{"formula": "orthorhombic ZnCdO₂", "sg": "Pmc2₁, #26", "xc": "LDA", "unit cell volume [Å³]": 107.9, "number of formula units Z": 2, "volume per atom [Å³]": 13.49}
{"formula": "orthorhombic ScHgCsTe₃", "sg": "Cmcm, #63", "xc": "r2SCAN+rVV10", "unit cell volume [Å³]": 834.7, "number of formula units Z": 4}
{"formula": "wolframite indium tantalate", "sg": "P2/c, #13", "xc": "HSE12s", "unit cell volume [Å³]": 142.8, "number of atoms in the cell": 12}
{"formula": "monoclinic WScMgLiN₄", "sg": "Pc, #7", "xc": "r²SCAN", "unit cell volume (16 atoms) [Å³]": 194.7, "volume per atom [Å³]": 12.17}